Calculated properties

At the HSE06 + SOC level, positive charge carriers (holes) in tetragonal Rb3ZnH5 [#140] shows a Seebeck coefficient α for a doping density of 1e+18/cm³ at 300 K of 504 μV/K, a Seebeck coefficient α for a doping density of 1e+19/cm³ at 300 K of 308 μV/K, a Seebeck coefficient α for a doping density of 1e+20/cm³ at 300 K of 133 μV/K and a Seebeck coefficient α for a doping density of 1e+21/cm³ at 300 K of 37 μV/K.
According to r2SCAN + SOC, positive charge carriers (holes) in arsenopyrite-type RhSb2 (remark: The undoped crystal's own electrons and holes change the coefficient by 10 μV/K or more up to 10¹⁹ per cm³ at 300 K, up to 10²⁰ at 600 K and up to 10²⁰ at 900 K, and the second set's often at heavier doping and lower temperature too. Those values, of which some even have their sign reversed, hang on the gap, and on giving electrons and holes the same relaxation time. HSE06 gives these bands a gap of 0.14 eV) has a Seebeck coefficient α for a doping density of 1e+18/cm³ at 300 K of 41 μV/K, a Seebeck coefficient α for a doping density of 1e+19/cm³ at 300 K of 201 μV/K, a Seebeck coefficient α for a doping density of 1e+20/cm³ at 300 K of 119 μV/K and a Seebeck coefficient α for a doping density of 1e+21/cm³ at 300 K of 47 μV/K.
At the r2SCAN + SOC level, electrons in the conduction band of orthorhombic RuSbAs [#31] (remark: The undoped crystal's own electrons and holes change the coefficient by 10 μV/K or more up to 10¹⁹ per cm³ at 600 K and up to 10²⁰ at 900 K, and the second set's often at heavier doping and lower temperature too. Those values, of which some even have their sign reversed, hang on the gap, and on giving electrons and holes the same relaxation time. r2SCAN usually makes a gap too narrow. HSE06 gives these bands a gap of 0.72 eV) shows a Seebeck coefficient α for a doping density of 1e+18/cm³ at 300 K of -511 μV/K, a Seebeck coefficient α for a doping density of 1e+19/cm³ at 300 K of -319 μV/K, a Seebeck coefficient α for a doping density of 1e+20/cm³ at 300 K of -153 μV/K and a Seebeck coefficient α for a doping density of 1e+21/cm³ at 300 K of -48 μV/K.
At the r2SCAN + SOC level, positive charge carriers (holes) in triclinic CaP3 [#2] (remark: The undoped crystal's own electrons and holes change the coefficient by 10 μV/K or more up to 10¹⁹ per cm³ at 300 K, up to 10²⁰ at 600 K and up to 10²⁰ at 900 K, and the second set's often at heavier doping and lower temperature too. Those values, of which some even have their sign reversed, hang on the gap, and on giving electrons and holes the same relaxation time. r2SCAN usually makes a gap too narrow. HSE06 gives these bands a gap of 0.33 eV) shows a Seebeck coefficient α for a doping density of 1e+18/cm³ at 300 K of 35 μV/K, a Seebeck coefficient α for a doping density of 1e+19/cm³ at 300 K of 151 μV/K, a Seebeck coefficient α for a doping density of 1e+20/cm³ at 300 K of 90 μV/K and a Seebeck coefficient α for a doping density of 1e+21/cm³ at 300 K of 29 μV/K.